First-principles data

compound; symmetry; case; method; remark; result
Ag2SSnTe3Zn; #8; negative charge carriers (e⁻); r2SCAN with spin–orbit coupling; The undoped crystal's own electrons and holes change the coefficient by 10 μV/K or more up to 10¹⁸ per cm³ at 300 K, up to 10¹⁹ at 600 K and up to 10²⁰ at 900 K, and the second set's often at heavier doping and lower temperature too. Those values hang on the gap, and on giving electrons and holes the same relaxation time. r2SCAN usually makes a gap too narrow. HSE06 gives these bands a gap of 0.39 eV; "Seebeck coefficient at 900 K and a carrier concentration of 1e+18 cm⁻³ -35 μV K⁻¹; Seebeck coefficient at 900 K and a carrier concentration of 1e+19 cm⁻³ -58 μV K⁻¹; Seebeck coefficient at 900 K and a carrier concentration of 1e+20 cm⁻³ -138 μV K⁻¹"
CaLaNS; R3m; holes; r2SCAN with spin–orbit coupling; -; "Seebeck coefficient at 900 K and a carrier concentration of 1e+18 cm⁻³ 882 μV K⁻¹; Seebeck coefficient at 900 K and a carrier concentration of 1e+19 cm⁻³ 683 μV K⁻¹; Seebeck coefficient at 900 K and a carrier concentration of 1e+20 cm⁻³ 485 μV K⁻¹; Seebeck coefficient at 900 K and a carrier concentration of 1e+21 cm⁻³ 288 μV K⁻¹"
CaO4Zn3; #38; negative charge carriers (e⁻); HSE06 with spin–orbit coupling; -; "Seebeck coefficient at 900 K and a carrier concentration of 1e+18 cm⁻³ -478 μV K⁻¹; Seebeck coefficient at 900 K and a carrier concentration of 1e+19 cm⁻³ -283 μV K⁻¹; Seebeck coefficient at 900 K and a carrier concentration of 1e+20 cm⁻³ -115 μV K⁻¹"
C10H12O14Y2; #2; negative charge carriers (e⁻); HSE06 with spin–orbit coupling; The electrons are so heavy that they may hop rather than move in bands, which the calculation assumes; "Seebeck coefficient at 900 K and a carrier concentration of 1e+18 cm⁻³ -747 μV K⁻¹; Seebeck coefficient at 900 K and a carrier concentration of 1e+19 cm⁻³ -548 μV K⁻¹; Seebeck coefficient at 900 K and a carrier concentration of 1e+20 cm⁻³ -348 μV K⁻¹"
BiAlAsO6; P-31c; electrons; HSE06 with spin–orbit coupling; -; "Seebeck coefficient at 900 K and a carrier concentration of 1e+18 cm⁻³ 9 μV K⁻¹; Seebeck coefficient at 900 K and a carrier concentration of 1e+19 cm⁻³ 9 μV K⁻¹; Seebeck coefficient at 900 K and a carrier concentration of 1e+20 cm⁻³ 8 μV K⁻¹; Seebeck coefficient at 900 K and a carrier concentration of 1e+21 cm⁻³ 1 μV K⁻¹"
rhombohedral LaGaO3; R-3c; electrons; HSE06 with spin–orbit coupling; -; "Seebeck coefficient at 900 K and a carrier concentration of 1e+18 cm⁻³ -543 μV K⁻¹; Seebeck coefficient at 900 K and a carrier concentration of 1e+19 cm⁻³ -347 μV K⁻¹; Seebeck coefficient at 900 K and a carrier concentration of 1e+20 cm⁻³ -167 μV K⁻¹"
HfS4Ti; #12; positive charge carriers (holes); HSE06 with spin–orbit coupling; -; "Seebeck coefficient at 900 K and a carrier concentration of 1e+18 cm⁻³ 612 μV K⁻¹; Seebeck coefficient at 900 K and a carrier concentration of 1e+19 cm⁻³ 505 μV K⁻¹; Seebeck coefficient at 900 K and a carrier concentration of 1e+20 cm⁻³ 310 μV K⁻¹; Seebeck coefficient at 900 K and a carrier concentration of 1e+21 cm⁻³ 131 μV K⁻¹"
Cl4CuGa; #112; negative charge carriers (e⁻); HSE06 with spin–orbit coupling; -; "Seebeck coefficient at 900 K and a carrier concentration of 1e+18 cm⁻³ -548 μV K⁻¹; Seebeck coefficient at 900 K and a carrier concentration of 1e+19 cm⁻³ -351 μV K⁻¹; Seebeck coefficient at 900 K and a carrier concentration of 1e+20 cm⁻³ -168 μV K⁻¹"
B8O; #8; positive charge carriers (holes); HSE06 with spin–orbit coupling; -; "Seebeck coefficient at 900 K and a carrier concentration of 1e+18 cm⁻³ 614 μV K⁻¹; Seebeck coefficient at 900 K and a carrier concentration of 1e+19 cm⁻³ 418 μV K⁻¹; Seebeck coefficient at 900 K and a carrier concentration of 1e+20 cm⁻³ 243 μV K⁻¹; Seebeck coefficient at 900 K and a carrier concentration of 1e+21 cm⁻³ 154 μV K⁻¹"
CdC7H2O6·3H2O; #1; negative charge carriers (e⁻); r2SCAN with spin–orbit coupling; The electrons are so heavy that they may hop rather than move in bands, which the calculation assumes; "Seebeck coefficient at 900 K and a carrier concentration of 1e+18 cm⁻³ -786 μV K⁻¹; Seebeck coefficient at 900 K and a carrier concentration of 1e+19 cm⁻³ -588 μV K⁻¹; Seebeck coefficient at 900 K and a carrier concentration of 1e+20 cm⁻³ -389 μV K⁻¹; Seebeck coefficient at 900 K and a carrier concentration of 1e+21 cm⁻³ -184 μV K⁻¹"
HoSe2Tl; #166; positive charge carriers (holes); r2SCAN with spin–orbit coupling; -; "Seebeck coefficient at 900 K and a carrier concentration of 1e+18 cm⁻³ 488 μV K⁻¹; Seebeck coefficient at 900 K and a carrier concentration of 1e+19 cm⁻³ 294 μV K⁻¹; Seebeck coefficient at 900 K and a carrier concentration of 1e+20 cm⁻³ 127 μV K⁻¹"
CdC2O2N2H6I2; #2; positive charge carriers (holes); r2SCAN with spin–orbit coupling; -; "Seebeck coefficient at 900 K and a carrier concentration of 1e+18 cm⁻³ 704 μV K⁻¹; Seebeck coefficient at 900 K and a carrier concentration of 1e+19 cm⁻³ 505 μV K⁻¹; Seebeck coefficient at 900 K and a carrier concentration of 1e+20 cm⁻³ 306 μV K⁻¹; Seebeck coefficient at 900 K and a carrier concentration of 1e+21 cm⁻³ 97 μV K⁻¹"
Ag3F7Zr; #8; positive charge carriers (holes); r2SCAN with spin–orbit coupling; The holes are so heavy that they may hop rather than move in bands, which the calculation assumes; "Seebeck coefficient at 900 K and a carrier concentration of 1e+18 cm⁻³ 868 μV K⁻¹; Seebeck coefficient at 900 K and a carrier concentration of 1e+19 cm⁻³ 670 μV K⁻¹; Seebeck coefficient at 900 K and a carrier concentration of 1e+20 cm⁻³ 472 μV K⁻¹; Seebeck coefficient at 900 K and a carrier concentration of 1e+21 cm⁻³ 272 μV K⁻¹"
C3N6Sm2; #12; negative charge carriers (e⁻); HSE06; -; "Seebeck coefficient at 900 K and a carrier concentration of 1e+18 cm⁻³ -690 μV K⁻¹; Seebeck coefficient at 900 K and a carrier concentration of 1e+19 cm⁻³ -492 μV K⁻¹; Seebeck coefficient at 900 K and a carrier concentration of 1e+20 cm⁻³ -294 μV K⁻¹; Seebeck coefficient at 900 K and a carrier concentration of 1e+21 cm⁻³ -99 μV K⁻¹"
In4O9Sc2; #165; negative charge carriers (e⁻); r2SCAN with spin–orbit coupling; -; "Seebeck coefficient at 900 K and a carrier concentration of 1e+18 cm⁻³ -495 μV K⁻¹; Seebeck coefficient at 900 K and a carrier concentration of 1e+19 cm⁻³ -300 μV K⁻¹; Seebeck coefficient at 900 K and a carrier concentration of 1e+20 cm⁻³ -127 μV K⁻¹"
beta-TeO2; Pbca; holes; r2SCAN with spin–orbit coupling; -; "Seebeck coefficient at 900 K and a carrier concentration of 1e+18 cm⁻³ 751 μV K⁻¹; Seebeck coefficient at 900 K and a carrier concentration of 1e+19 cm⁻³ 553 μV K⁻¹; Seebeck coefficient at 900 K and a carrier concentration of 1e+20 cm⁻³ 358 μV K⁻¹; Seebeck coefficient at 900 K and a carrier concentration of 1e+21 cm⁻³ 183 μV K⁻¹"